Simulation summary

Y5Cu (P4/mmm) by r2SCAN => volume 29.3 Å³/atom
monoclinic tantalum diarsenide (100)/orthorhombic yttrium fluoride (101) interface by r2SCAN+rVV10 (remark: this method failed a lab check: work of separation) => work of separation 0.607 J/m²
HfNi2Ru4Zn (Amm2) by MACE-MPA-0 (machine-learned potential) => shear modulus (Hill average) 55.16 GPa, Young's modulus (Hill average) 149.2 GPa, highest zone-centre vibration of the computed cell 201.9 cm⁻¹, energy of mixing from HfNi6Zn and HfRu6Zn in the P-6m2 structure 26.86 meV/atom, Poisson's ratio (Hill average) 0.353, longitudinal speed of sound in a polycrystal 4.634 km/s
Cu$_{3}$Se$_{2}$/AlGaSb$_{2}$(110) stack by r2SCAN with HSE06 band edges (remark: this method failed its lab check) => electron barrier 0.40 eV, hole barrier 0.45 eV
La$_{2}$O$_{6}$W (P2$_{1}$2$_{1}$2$_{1}$, #19) by r2SCAN => rms displacement at 298 K (La, a) 0.077 Å, rms displacement at 298 K (La, b) 0.077 Å, rms displacement at 298 K (La, c) 0.076 Å, rms displacement at 298 K (W, a) 0.065 Å, rms displacement at 298 K (W, b) 0.068 Å, rms displacement at 298 K (W, c) 0.067 Å
C$_{16}$H$_{18}$N$_{2}$ (P-1, #2) by r2SCAN+rVV10 => electron mass (at 10° from [11−1]) 1.3 m_e, electron mass (at 4° from [1−11]) 7.7 m_e, electron mass (at 17° from [1−1−1]) 35 m_e
bromoform (CHBr$_{3}$) (P6$_{3}$, #173), 8 GPa by HSE06+D3 => lattice constant a 5.785 Å, lattice constant c 6.086 Å, density 4.758 g/cm³, mean distance to the nearest neighbour 1.569 Å, shortest distance from C to its first shell of neighbours 1.079 Å, longest distance from C to its first shell of neighbours 1.079 Å
Ca2Rh2Zn (Immm) by HISS (remark: doubtful: it relaxed to a cell whose proportions differ from the given one's by over 8%) => lowest optical phonon at the zone centre (negative if imaginary) 110.5 cm⁻¹
Cu2Al2Te3Se (C2) by r2SCAN and r2SCAN+rVV10 => largest Pockels coefficient 2.51 pm/V, largest n3r 59.1 pm/V, largest n3r over the permittivity along the field 5.96 pm/V
Ni$_{2}$O$_{5}$S (I4$_{1}$/amd, #141) by r2SCAN+U => largest altermagnetic splitting 0.57 eV, mean altermagnetic splitting 0.122 eV, lead of the best altermagnetic order over the best other 0.6 meV per magnetic atom
AlMoNi$_{2}$ (P4/mmm, #123) by PET-OMat-S (machine-learned potential) => lowest optical phonon at the zone centre (negative if imaginary) 155.1 cm⁻¹
HfZr2Ni4Bi2Sb2 (I-42m) by r2SCAN => bulk modulus 111 GPa
Ca5Mg4Rh4 (I4/m) by r2SCAN => mean Bader charge (Ca) 1.25 e, mean Bader charge (Mg) 1.33 e, mean Bader charge (Rh) -2.89 e
amorphous Si3N4, Cr on Si's site, mean over sites by r2SCAN (remark: the same calculation in HSE06 failed its lab check in oxides; a learned potential made the glass) => transition level above valence band (0/-1) 1.47 eV, transition level above valence band (-1/-2) 2.73 eV
ordered Ta$_{0.5}$Nb$_{0.5}$W (Fm-3m, #225) by PBEsol (remark: without LO-TO splitting) => highest zone-center phonon frequency 236 cm-1
Fe$_{6}$InSb (P4/mmm, #123) by PBEsol+DMFT => largest lasting moment of a d shell in the paramagnet 2.130 μB, largest instantaneous moment of a d shell 2.506 μB